First-principles data

When a W interstitial in tungstenite (WS2) (space group P6_3/mmc) is calculated with DD-RSH-CAM (remark: further charges may be stable), the triple donor level (+3/+2) above E_v is 0.02 eV, the triple donor level (+3/+2) below E_c is 1.69 eV, the double donor level (+2/+1) above E_v is 1.03 eV, the double donor level (+2/+1) below E_c is 0.67 eV, the donor level (+1/0) above E_v is 1.29 eV and the donor level (+1/0) below E_c is 0.41 eV.
When a S interstitial in NdSF (space group P4/nmm) is calculated with DFT-HSE06 (remark: further charges may be stable; 4f levels left out), the transition level (+2/0) above E_v is 0.64 eV and the transition level (+2/0) below E_c is 1.52 eV.
We ran DFT-HSE06 on Mg on the In site in GaInS3 (space group Cmc2_1) and found that its transition level (+1/−1) above E_v is 0.71 eV and its transition level (+1/−1) below E_c is 2.06 eV.
When Sb on the Sn site in Sn2MgO3 (space group Pnma) (direct coordinates 0.36 0.25 0.83, Wyckoff symbol 4c) is calculated with DFT-HSE06 (remark: further charges may be stable), the transition level (+1/−1) above E_v is 1.28 eV, the transition level (+1/−1) below E_c is 0.35 eV, the transition level (−1/−3) above E_v is 1.42 eV and the transition level (−1/−3) below E_c is 0.20 eV.
We ran r2SCAN with HSE06 band edges on an In monovacancy in In2S3 (space group R-3c) and found that its transition level (−1/−3) above E_v is 1.31 eV and its transition level (−1/−3) below E_c is 0.08 eV.
We ran DFT-HSE06 on Al vacancy in Al4CO4 (space group Cmc21) (site 8b at 0.23 0.34 0.79) (remark: further charges may be stable) and found that its triple acceptor level (−2/−3) above E_v is 5.18 eV and its triple acceptor level (−2/−3) below E_c is 0.00 eV.
We ran DFT-HSE06 on Zn on Se's site in Zn3BeSe4 (space group P-43m) and found that its double donor level (+2/+1) above E_v is 1.45 eV, its double donor level (+2/+1) below E_c is 1.53 eV, its donor level (+1/0) above E_v is 1.64 eV, its donor level (+1/0) below E_c is 1.35 eV, its acceptor level (0/−1) above E_v is 2.36 eV and its acceptor level (0/−1) below E_c is 0.62 eV.
When a Se monovacancy in stannite CdAg2GeSe4 is calculated with DD-RSH-CAM, the transition level (+2/0) above E_v is 0.44 eV and the transition level (+2/0) below E_c is 0.75 eV.
When Al on Ge's site in ZnGeAsP (space group Cc) is calculated with DFT-HSE06, the acceptor level (0/−1) above E_v is 0.03 eV and the acceptor level (0/−1) below E_c is 1.58 eV.
When F on the S site in AsS (space group Pbcn) (8d site (0.13, 0.12, 0.45)) is calculated with DD-RSH-CAM, the transition level (+1/−1) above E_v is 0.79 eV and the transition level (+1/−1) below E_c is 0.48 eV.
We ran r2SCAN+rVV10 with HSE06 band edges on O on As's site in CaAl2Si2-type BaMg2As2 (space group P-3m1) and found that its donor level (+1/0) above E_v is 1.44 eV and its donor level (+1/0) below E_c is 0.23 eV.
We ran DD-RSH-CAM on Li on the Cd site in CdMg5O6 (space group C2/m) (remark: further charges may be stable) and found that its donor level (+1/0) above E_v is 0.92 eV, its donor level (+1/0) below E_c is 5.32 eV, its acceptor level (0/−1) above E_v is 1.29 eV and its acceptor level (0/−1) below E_c is 4.95 eV.
When Se on Sb's site in Pa3Rh3Sb4 (space group I-43d) is calculated with DD-RSH-CAM (remark: further charges may be stable), the donor level (+1/0) above E_v is 0.24 eV and the donor level (+1/0) below E_c is 0.49 eV.
We ran DFT-HSE06 on F on O's site in SrCu2O4 (space group I41/a) and found that its donor level (+1/0) above E_v is 1.16 eV and its donor level (+1/0) below E_c is 1.15 eV.
We ran DFT-HSE06 on a H interstitial defect in Ba3BO3As (space group P6_3/mmc) and found that its transition level (+1/−1) above E_v is 1.09 eV and its transition level (+1/−1) below E_c is 1.20 eV.
We ran r2SCAN with HSE06 band edges on an O monovacancy in layered perovskite In2La2BaO7 (8j site at (0.31, 0.31, 0.29)) (remark: further charges may be stable) and found that its double donor level (+2/+1) above E_v is 2.79 eV, its double donor level (+2/+1) below E_c is 1.29 eV, its donor level (+1/0) above E_v is 3.30 eV and its donor level (+1/0) below E_c is 0.78 eV.
We ran r2SCAN+rVV10 with HSE06 band edges on Zr on the Lu site in LuTlTe2 (space group R-3m) and found that its donor level (+1/0) above E_v is 0.21 eV, its donor level (+1/0) below E_c is 0.75 eV, its acceptor level (0/−1) above E_v is 0.61 eV and its acceptor level (0/−1) below E_c is 0.35 eV.
We ran r2SCAN+rVV10 with HSE06 band edges on a Zn monovacancy in ZnCdSe2 (space group P-4m2) (remark: further charges may be stable) and found that its double acceptor level (−1/−2) above E_v is 0.86 eV and its double acceptor level (−1/−2) below E_c is 0.98 eV.
When a Li interstitial defect in zinc blende MgTe is calculated with r2SCAN+rVV10 with HSE06 band edges, the donor level (+1/0) above E_v is 3.28 eV and the donor level (+1/0) below E_c is 0.05 eV.
We ran DD-RSH-CAM on La on the Ba site in Cu2BaGeS4 (space group P3_121) and found that its transition level (+1/−1) above E_v is 2.70 eV and its transition level (+1/−1) below E_c is 0.37 eV.
We ran r2SCAN with HSE06 band edges on N on the As site in Co5Ta4As5 (space group I-4) (Wyckoff site 8g, x = 0.09, y = 0.21, z = 0.75) and found that its donor level (+1/0) above E_v is 0.78 eV, its donor level (+1/0) below E_c is 1.11 eV, its transition level (0/−2) above E_v is 1.28 eV and its transition level (0/−2) below E_c is 0.60 eV.
We ran r2SCAN+rVV10 with HSE06 band edges on a H interstitial defect in SbSe2 (space group C2/m) and found that its transition level (+1/−1) above E_v is 0.56 eV and its transition level (+1/−1) below E_c is 0.66 eV.
We ran DFT-HSE06 on F on O's site in C2H10As2N2O4 (space group C2/c) (site 8f at 0.16 0.5 0.52) and found that its donor level (+1/0) above E_v is 2.59 eV, its donor level (+1/0) below E_c is 2.18 eV, its acceptor level (0/−1) above E_v is 3.51 eV and its acceptor level (0/−1) below E_c is 1.26 eV.
We ran DFT-HSE06 on a defect pair of S on the N site and C on the N site in w-AlN and found that its double donor level (+2/+1) above E_v is 0.40 eV, its double donor level (+2/+1) below E_c is 5.20 eV, its donor level (+1/0) above E_v is 1.35 eV and its donor level (+1/0) below E_c is 4.25 eV.